Formula, Space group, Functional, Result
rhombohedral bismuth lead tin oxide (Bi2PbSnO6), #146, r2SCAN, "cell volume V (hexagonal axes, Z = 3) 472.2 Å³"
monoclinic Sc6Te2Se, #12, PBEsol, cell volume V 396.1 Å³; number of formula units Z 2
tetragonal NaCa2MgCo3Si3, #129, r2SCAN+rVV10, cell volume V (20 atoms) 373.2 Å³
trigonal Bi4As2S3, #164, LDA, cell volume V 226.7 Å³; number of formula units Z 1
LiN3, C2/m, PBEsol, cell volume V 85.12 Å³; number of formula units Z 2
Rb3TaCO8, Cm, HSE06, cell volume V 469.0 Å³; number of formula units Z 2
BaCdAsF, P4/nmm, PBEsol, cell volume V 181.1 Å³; number of formula units Z 2
tetragonal lithium osmium fluoride (Li2OsF5), #97, r2SCAN, cell volume V 461.1 Å³; number of atoms in the cell 32